{"compound": "Ag2GaBO4", "space_group": "I-4", "method": "hybrid DFT (HSE06)", "computed least direct gap [eV]": 2.46, "computed band gap with spin-orbit coupling [eV]": 2.02}
{"compound": "K3NdP2S8", "space_group": "P21/c", "method": "hybrid DFT (HSE06)", "remark": "4f levels left out", "computed least direct gap [eV]": 3.47}
{"compound": "SmMg2H7", "space_group": "P41212", "method": "hybrid DFT (HSE06)", "remark": "4f levels left out", "computed least direct gap [eV]": 3.56}
{"compound": "HgTcO4F", "space_group": "C2/m", "method": "r²SCAN+rVV10", "computed least direct gap [eV]": 2.83, "computed band gap with spin-orbit coupling [eV]": 2.60}